r²SCAN gives V3PdN [Pm-3m] a frequency of the lowest Γ-point optical mode (negative values denote imaginary frequencies) of 163.4 cm^-1.

r²SCAN predicts that Co2GaTi3 [P4/mmm] has an electric field gradient (EFG) V_zz at cobalt nuclei of 1.39 ×10²¹ V/m², an electric field gradient asymmetry η at the cobalt nucleus of 0.00, an absolute value of the nuclear quadrupole coupling constant of cobalt of 14.1 MHz, a frequency of the uppermost Co NQR line of 3.03 MHz, an electric field gradient (EFG) V_zz at gallium nuclei of -3.27 ×10²¹ V/m² and an electric field gradient asymmetry η at the gallium nucleus of 0.00.

MACE-MPA-0 (machine-learned potential) predicts that Mo5V4 [C2/m] has a formation energy of -0.13 eV per atom.

r²SCAN gives Ge2MnZr2 [C2/m] a 46 component of the elastic stiffness tensor in Voigt notation of -0.4 GPa.

r2SCAN+rVV10 predicts that P63/mmc Cr2AlC(0001) on R-3 BaSnF6(11-20) (remark: this method failed a lab check: work of separation) has a W_sep of 1.45 J m⁻².

r²SCAN predicts that CrIrTaTi [F-43m] has an average partial charge on titanium by Bader partitioning of 1.42 e, an average partial charge on tantalum by Bader partitioning of 1.01 e, an average partial charge on chromium by Bader partitioning of -0.10 e and an average partial charge on iridium by Bader partitioning of -2.33 e.

r2SCAN+rVV10 predicts that C2H10GaN [C2/c] has an energy above hull (E_hull) of 162 meV/atom, an E_coh of 3.45 eV per atom and a ρ of 1.56 g/cm3.

r2SCAN shifted to the HSE06 gap gives CuLu2O4 [I4/mmm] a n(0) of 2.24, a clamped-ion dielectric permittivity ε(∞) of 5.01, an index of refraction at 589 nm of 2.37, a birefringence Δn at long wavelengths of 0.447, a birefringence at a wavelength of 589 nm of 0.602 and a constringence of 9.9.

r²SCAN gives CaFH2Rb [P4/mmm] an energy above hull (E_hull) of 7 meV/atom, an E_coh of 3.25 eV per atom and a ρ of 2.70 g/cm3.

HSE06 predicts that LaOSe [I4/mmm] has a formation energy of -2.72 eV per atom.

r²SCAN predicts that Ca2HfO6Zr [P21/c] has a 46 component of the elastic stiffness tensor in Voigt notation of 0.4 GPa.

HSE06 gives Cd3Se2Te [P3m1] a ρ of 5.552 g/cm3, an average nearest-neighbour interatomic distance of 2.688 Å, a lattice constant a of 4.444 Å, a length of lattice vector c of 10.89 Å and a ⟨d_NN⟩ (Cd site, 4-fold coordination) of 2.724 Å.

r²SCAN gives Al3MnPt12 [P4/mmm] a Fermi-level density of states g(E_F) in the presence of SOC of 0.73 per eV per atom and an atomization energy per atom with SOC of 5.37 eV per atom.

r²SCAN predicts that MgS3Zn2 [Imm2] has a 11 component of the elastic stiffness tensor in Voigt notation of 120 GPa, a 12 component of the elastic stiffness tensor in Voigt notation of 34.6 GPa, a 13 component of the elastic stiffness tensor in Voigt notation of 58.7 GPa, a 22 component of the elastic stiffness tensor in Voigt notation of 120 GPa, a 23 component of the elastic stiffness tensor in Voigt notation of 61.2 GPa and a 33 component of the elastic stiffness tensor in Voigt notation of 95.6 GPa.

r2SCAN+rVV10 predicts that C11H14ClN3O3S [P-1] has an energy above hull (E_hull) of 223 meV/atom, an E_coh of 4.66 eV per atom and a ρ of 1.60 g/cm3.

HSE06+D3(BJ) gives CdPbSeTe [P3m1] (under an applied pressure of 3 GPa) a volume of 29.3 Å3/atom.